{"compound": "CaAl2O4", "space_group": "P21/m", "system": "Pb substituting for Ca, 1 in 4", "method": "HSE06", "unit-cell parameter a [Å]": 5.578, "b [Å]": 3.780, "unit-cell parameter c [Å]": 7.174, "mean distance between the dopant and its 7 nearest neighbours [Å]": 2.529, "per-atom volume change ΔV/V_0 [%]": 2.797}
{"compound": "orthorhombic La3Rh2Sn7", "space_group": "No. 65", "method": "r2SCAN", "E_f [eV/atom]": -0.77}
{"compound": "TiSi2-type titanium digermanide(110) slab", "system": "slab thickness = 6.5 Å", "method": "r2SCAN", "D(E) averaged from about 0.2 eV below to about 0.2 eV above E_F [states/eV per atom]": 0.509}
{"compound": "CsCl-type NdZn(110) on top of cubic La2Hf2O7(110)", "method": "r2SCAN+rVV10", "remark": "this method failed a lab check: work of separation", "work of separation [J/m²]": 1.10}
{"compound": "hexagonal Mg3PdAl3Ge2", "space_group": "No. 189", "method": "r2SCAN", "unit-cell parameter a [Å]": 6.731, "unit-cell parameter c [Å]": 4.020, "D_calc [g cm⁻³]": 4.270, "average nearest-neighbor distance [Å]": 2.637, "mean Ge–neighbor distance (9 nearest neighbors) [Å]": 2.779}
{"compound": "Nb2SiB", "space_group": "P63/mmc", "method": "r2SCAN", "V/N [Å^3/atom]": 14.5}
{"compound": "amorphous Si4O5N2", "system": "Nb on Si's site, mean over sites, Fermi level at the valence band's top, against bcc Nb and Si", "method": "r2SCAN", "remark": "the same calculation in HSE06 failed its lab check in oxides; a learned potential made the glass", "ΔE_f (charge state +1) [eV]": -0.17, "ΔE_f (charge state 0) [eV]": 1.51, "ΔE_f (charge state -1) [eV]": 4.91}
{"compound": "monoclinic AgBi2Se3Cl", "space_group": "No. 11", "method": "r2SCAN+rVV10", "electron effective mass along b [m_0]": 0.18, "m_e* at 3° from [10−1] [m_0]": 0.37, "m_e* at 16° from [101] [m_0]": 0.52}
{"compound": "monoclinic FrTiSe2", "space_group": "No. 15", "method": "r2SCAN+rVV10", "magnitude of the Ti spin magnetic moment with spin-orbit coupling [Bohr magnetons]": 0.79}
{"compound": "cubic Au2Pb", "space_group": "No. 227", "method": "HSE06", "theoretical band gap E_g [eV]": 0.00, "measured": "band gap 0 eV (a metal, no gap)"}
{"compound": "rhombohedral Zr2MnZn3", "space_group": "No. 166", "method": "PBEsol", "B_0 [GPa]": 118}
{"compound": "hexagonal Hf5ZrO6", "space_group": "No. 174", "system": "strained +3% in shear between [1-100] and [0001]", "method": "r2SCAN", "lowest zone-center optical phonon frequency (negative if imaginary) [cm⁻¹]": 129.2}
{"compound": "orthorhombic Ca2Ni3Si5", "space_group": "No. 72", "method": "r2SCAN", "Fermi-level DOS projected onto Ca 3d orbitals (per eV per Ca atom)": 0.26, "Fermi-level DOS projected onto Ni 3d orbitals (per eV per Ni atom)": 0.31, "Fermi-level DOS projected onto Si 3p orbitals (per eV per Si atom)": 0.27}
{"compound": "kermesite (antimony oxysulfide)", "system": "substitutional F on the S site, Wyckoff position 2i (0.49, 0.21, 0.81), at the chemical potential limit that most favours the defect", "method": "r2SCAN+rVV10 with HSE06 band edges", "formation energy ΔE_f with the Fermi level at the center of the bandgap [eV]": 0.04}
{"compound": "hexagonal scandium tellurite", "space_group": "No. 176", "system": "calculated at 300 K", "method": "r2SCAN", "frequency at 50% cumulative lattice thermal conductivity [cm⁻¹]": 31, "frequency at 90% cumulative lattice thermal conductivity [cm⁻¹]": 136}
{"compound": "triclinic ordered Hf0.5Ti0.5O2", "space_group": "No. 2", "method": "r2SCAN", "Hf-projected mean phonon frequency [cm⁻¹]": 153, "Ti-projected mean phonon frequency [cm⁻¹]": 327, "O-projected mean phonon frequency [cm⁻¹]": 458}
{"compound": "monoclinic Cs2Mg3H8", "space_group": "No. 12", "method": "HSE06", "theoretical band gap E_g [eV]": 3.75}
{"compound": "tetragonal Ag(BF4)F", "space_group": "No. 85", "method": "HSE06", "theoretical minimum direct band gap [eV]": 2.90}
{"compound": "tetragonal TaFe2Ni", "space_group": "No. 123", "method": "r2SCAN with spin–orbit coupling", "tantalum orbital moment m_orb for S ∥ a [Bohr magnetons]": -0.035, "iron orbital moment m_orb for S ∥ a [Bohr magnetons]": 0.044, "nickel orbital moment m_orb for S ∥ a [Bohr magnetons]": 0.005}
{"compound": "Zr2Ir2BiAs", "space_group": "Pm", "method": "r2SCAN shifted to the HSE06 gap with spin–orbit coupling", "n_∞": 4.12, "electronic dielectric constant": 17.0, "optical constant n at 589 nm": 4.67, "long-wavelength birefringence": 0.031, "birefringence (λ = 589 nm)": 0.042, "direct absorption edge (α = 1 μm⁻¹) [eV]": 0.67}
{"compound": "TaPtGa", "space_group": "F-43m", "method": "r2SCAN with spin–orbit coupling", "remark": "The undoped crystal's own electrons and holes change the coefficient by 10 μV/K or more up to 10¹⁸ per cm³ at 900 K, and the second set's often at heavier doping and lower temperature too. Those values hang on the gap, and on giving electrons and holes the same relaxation time. HSE06 gives these bands a gap of 1.49 eV", "intrinsic S at 600 K [μV/K]": -163, "intrinsic S at 900 K [μV/K]": -123}
{"compound": "orthorhombic YNbPd2Sn2", "space_group": "No. 31", "method": "r2SCAN", "C11 [GPa]": 193, "C12 [GPa]": 75.3, "C13 [GPa]": 85.7, "C22 [GPa]": 182, "C23 [GPa]": 81.4, "C33 [GPa]": 179}
{"compound": "orthorhombic NiZrWN4", "space_group": "No. 74", "method": "r2SCAN", "D_calc [g cm⁻³]": 7.87, "cohesive energy per atom [eV/atom]": 6.06}
{"compound": "cubic Ni4SnSe8", "space_group": "No. 216", "method": "r2SCAN", "N(E_F) including spin-orbit coupling [per eV per atom]": 0.48}